Calculated properties

compound, space group, theory, formation energy [eV atom⁻¹]
Ge4SSeTe2, C2/m, SevenNet-0 (machine-learned potential), -0.13